formula, symmetry, functional, result
C2H4NaO6P, P2/c, r2SCAN+rVV10, distance to the convex hull 97 meV/atom; cohesive energy (E_coh) 4.72 eV atom⁻¹; ρ_calc 2.10 g cm⁻³
ErCrO4, I4122, r2SCAN+U, local magnetic moment on Cr excluding 4f moments 0.80 μ_B
LaMgIn, P-62m, r2SCAN meta-GGA, La-site Vzz 10.4 ×10²¹ V/m²; La quadrupolar asymmetry parameter ηQ 0.79; magnitude of the La quadrupole coupling constant 51.7 MHz; La NQR frequency ν_NQR (highest line) 10.3 MHz; Mg-site Vzz -0.34 ×10²¹ V/m²; Mg quadrupolar asymmetry parameter ηQ 0.25
AcSiS3, P21/c, r2SCAN+rVV10, electron mass 17° off the a-axis 1.7 m_e; electron effective mass me* along the b direction 1.8 m_e; electron effective mass in a direction tilted 17 degrees from the perpendicular to the ab plane 3.2 m_e